Task: estimate the r2SCAN+rVV10 with HSE06 band edges result for the La_{Sr} defect in ordered SrSe₀.₇₅S₀.₂₅ (R-3m) (Wyckoff position 6c at (0, 0, 0.38), growth conditions giving the defect its lowest formation energy) (remark: further charges may be stable).
Answer: charge-state +1 formation energy (EF at the VB maximum) -2.28 eV and charge-state -1 formation energy (EF at the VB maximum) 4.28 eV

Task: estimate the r²SCAN result for ordered GeSe₀.₂S₀.₈ (Cm).
Answer: calculated smallest direct band-gap energy Eg,dir 1.48 eV

Task: estimate the r²SCAN result for SrRhPtSn₂ (P4/nmm).
Answer: product of resistivity and electron mean free path along the least favourable axis 40.3 ×10⁻¹⁶ Ω m²

Task: estimate the r²SCAN result for MgAg₂In (P4/mmm).
Answer: ⟨V_Bader⟩(Mg) 6.2 Å^3, ⟨V_Bader⟩(Ag) 24.2 Å^3 and ⟨V_Bader⟩(In) 21.4 Å^3

Q: What does HSE give for Mn on Nb's site in SrNb2O6 (P21/c) (site 4e at 0.01 0.53 0.14) (remark: further charges may be stable)?
A: The (3−/2−) triple acceptor level above the valence band is 3.50 eV and the (3−/2−) triple acceptor level below the conduction band is 1.04 eV.

Q: What does r2SCAN+U give for Rb₂KNiF₆ (I4/mmm)?
A: The CBM effective mass is 4.40 m0.

Q: What does r²SCAN give for a (11-21)-oriented surface of TiPdGe (P-62m)?
A: The surface energy per unit area is 1.58 J m⁻².

Q: What does DD-RSH-CAM give for P vacancy in BeSiP2 (I-42d)?
A: The (0/1+) donor level above the valence band is 1.13 eV, the (0/1+) donor level below the conduction band is 0.81 eV, the (1−/0) acceptor level above the valence band is 1.78 eV and the (1−/0) acceptor level below the conduction band is 0.16 eV.

Task: estimate the r²SCAN result for Rb₂LiPS₄ (Fddd).
Answer: magnetization M 0.00 μB per atom

Task: estimate the r²SCAN result for RbCdClF2 (P4mm).
Answer: ΔE_hull 53 meV/atom, energy of cohesion 3.33 eV atom⁻¹ and mass density 3.98 g/cm3

Q: What does HSE give for BaSrMnSe₃ (Pnma)?
A: The calculated band gap is 2.66 eV.

Task: estimate the r²SCAN result for Y2Ta2C3 (C2/m).
Answer: stiffness coefficient c46 14.6 GPa

Q: What does revPBE+D3 give for Zr2Ag (I4/mmm)?
A: The formation enthalpy is -0.11 eV atom⁻¹.

Task: estimate the r2SCAN+U result for NiMn2V3(PO4)6 (R3).
Answer: formation enthalpy -2.40 eV atom⁻¹

Task: estimate the r2SCAN+U result for Ca₃Cu₂V₃O₁₂ (Fddd).
Answer: logarithmic volume derivative of the magnetic moment -0.61

Q: What does HSE give for RbNiI₃ (P6₃/mmc)?
A: The calculated smallest direct band-gap energy Eg,dir is 2.53 eV and the calculated band-gap energy (incl. SOC) is 2.42 eV.